Simulation summary

r²SCAN run on LaYMn4Ge4 (P4/mmm) finished: single-crystal elastic constant C11 = 161 GPa, single-crystal elastic constant C12 = 37.2 GPa, single-crystal elastic constant C13 = 49.4 GPa, single-crystal elastic constant C33 = 140 GPa, single-crystal elastic constant C44 = 56.4 GPa, single-crystal elastic constant C66 = 51.1 GPa
r²SCAN+U run on CoLa₂GeO₆ (P2₁/c, no. 14) finished: E_form = -2.83 eV per atom
r²SCAN run on PdTi₂C (R3m, no. 160) finished: unscreened free-electron (Drude) plasma energy = 3.57 eV, lowest bare plasma energy over all polarisations = 2.78 eV, lowest plasmon energy = 10.96 eV, solar absorptance α_s (opaque) = 47 %, visible light transmission (VLT) through a 10 nm film = 32 %, bandwidth of hyperbolic dispersion = 0.00 eV
PET-MAD-S 1.6+D3(BJ) (machine-learned potential) run on Hg₃CdO₄ (Pm, no. 6), +2% equibiaxial strain in (010) (remark: without LO-TO splitting) finished: ω_max(Γ) = 571 cm^-1
the study of doping limits (r²SCAN, against HSE06's band edges) run on Cu₅SiAsS₇ (P2₁, no. 4) finished: n-type dopability limit below the conduction-band minimum (CBM) = 1.10 eV
rev-vdW-DF2 run on rock-salt lithium hydride finished: E_form = -0.47 eV per atom; vs expt.: formation enthalpy -90.6 kJ/mol (298 K)
PET-OMat-S (machine-learned potential) run on AlGa₂AsSb₂ (I4̄m2, no. 119), -3% [110] uniaxial strain, lateral dimensions fixed (remark: without LO-TO splitting) finished: ω_max(Γ) = 252 cm^-1
r²SCAN run on CmBS3 (Pna21) finished: ⟨q_Bader⟩(Cm) = 1.92 e, average Bader charge of B = 1.77 e, average Bader charge of S = -1.23 e